1. V2OF5 in P1: r2SCAN+U shear modulus 42.2 GPa, Young's modulus 84.1 GPa, Poisson ratio 0.00, density 3.51 g/cm³, hydrostatic bulk modulus 21.8 GPa, universal anisotropy index 3.2
2. wurtz-kesterite ZnLi2GeSe4, 300 K: r²SCAN lattice thermal conductivity within one 100 nm grain (a) 2.5 W/(m K), lattice thermal conductivity within one 100 nm grain (b) 2.2 W/(m K), lattice thermal conductivity within one 100 nm grain (c) 2.3 W/(m K)